Simulation summary

r²SCAN run on Nd2Ti4O11 (C2/c) finished: bulk modulus B0 = 153 GPa